| crystal | symmetry | theory | result |
|---|---|---|---|
| Sr5Ca3Si4 | Pm | the study of doping limits (r²SCAN, against HSE06's band edges) | n-type pinning energy below the CBM -0.557 eV; lowest Fermi level attainable by p-type doping, referenced to the VBM -0.10 eV |
| Ag2 Ge1 S3 | No. 9 | the study of doping limits (r²SCAN+rVV10, against HSE06's band edges) | n-type pinning energy below the CBM 0.49 eV |
| Al2 Cu2 Se3 Te1 | No. 5 | the study of doping limits (r²SCAN+rVV10, against HSE06's band edges) | n-type pinning energy below the CBM 1.13 eV; lowest Fermi level attainable by p-type doping, referenced to the VBM 0.01 eV |
| cubic pyrochlore Y2Ge2O7 | - | the study of doping limits (r²SCAN, against HSE06's band edges) | n-type pinning energy below the CBM 0.73 eV; lowest Fermi level attainable by p-type doping, referenced to the VBM 1.31 eV |
| chalcopyrite MgSiAs2 | I-42d | the study of doping limits (r²SCAN+rVV10, against HSE06's band edges) | n-type pinning energy below the CBM 0.04 eV; lowest Fermi level attainable by p-type doping, referenced to the VBM 0.04 eV; lower of the two doping limits, each measured into the gap from its band edge 0.04 eV |
| Ga7 In1 Sb8 | No. 216 | the study of doping limits (r²SCAN+rVV10, against HSE06's band edges) | n-type pinning energy below the CBM -0.33 eV; lowest Fermi level attainable by p-type doping, referenced to the VBM -0.71 eV; lower of the two doping limits, each measured into the gap from its band edge -0.71 eV |
| Ba3GaN3 | P63/m | the study of doping limits (r²SCAN, against HSE06's band edges) | n-type pinning energy below the CBM -0.85 eV; lowest Fermi level attainable by p-type doping, referenced to the VBM 1.03 eV; larger of the doping-limit offsets E_C − E_lim(n) and E_lim(p) − E_V 1.03 eV |
| Lu2Sn2O7 | Fd-3m | the study of doping limits (r²SCAN, against HSE06's band edges) | n-type pinning energy below the CBM 0.44 eV; lowest Fermi level attainable by p-type doping, referenced to the VBM 1.14 eV |